Simulation summary

Formula  Symmetry  Theory  Elastic shear modulus [GPa]  Modulus of elasticity [GPa]  Poisson's ratio  Density ρ [g/cm^3]  Bulk modulus (K) [GPa]  Elastic anisotropy (universal index)  experiment
Ga$_2$YSr  P4/mmm, No. 123  r2SCAN meta-GGA  26.5  66.9  0.26  5.09  47.1  1.5  -
ScIn(AsO₄)₂  No. 119  r2SCAN meta-GGA  68.8  180  0.31  5.13  151  1.1  -
Ga$_3$ZnIr$_4$La$_2$  P$\bar{4}$m2, No. 115  r2SCAN meta-GGA  41.0  112  0.37  11.6  143  0.19  -
Al$_2$NiHf  Cmcm, No. 63  r2SCAN meta-GGA  83.1  209  0.26  7.89  145  0.97  -
NiCuS$_4$  C2/c, No. 15  r2SCAN+rVV10  24.5  60.5  0.23  3.89  14.2  20  -
ZrSi2-type HfSi$_2$  -  r2SCAN meta-GGA  102  244  0.20  8.02  132  0.31  density 7.98 g/cm³ (theoretical density)
SbSiTe3  R-3  r2SCAN+rVV10  14.1  35.5  0.26  5.46  21.8  2.0  -
AgGe$_2$As$_3$  Cc, No. 9  r2SCAN meta-GGA  28.8  75.0  0.30  5.53  63.9  0.61  -